DFT results

PrZn₁₁ (space group #141) was studied in DFT (r2SCAN), where its mean atomic volume equals 15.6 Å³ per atom.
a lanthanum monotelluride contact on InAlAs₂ (001) was studied in DFT (r2SCAN), where its interface energy equals 0.44 J m⁻².
Li₂CePmSe₄ (space group #10) was studied in hybrid DFT (HSE06) (remark: 4f levels left out), where its computed energy gap equals 2.32 eV.
rubidium niobate (RbNbO₃) (space group #160) was studied in DFT (PBEsol), where its computed lowest direct bandgap equals 3.174 eV.